(105)-oriented orthorhombic YPtGe₂ surface (space group Immm) by r²SCAN -> adsorption energy of whole CH4 in r2SCAN -0.18 eV